First-principles data

When cubic NdSb(100) deposited on cubic KCl(100) is calculated with r2SCAN+rVV10 (remark: this method failed a lab check: work of separation), the work of separation per unit area is 0.608 J/m^2. We ran r2SCAN+rVV10 on cubic Ag(110) deposited on trigonal Ag2BaS2(10-11), fit 3 (remark: this method failed a lab check: work of separation) and found that its work of separation per unit area is 1.10 J/m^2.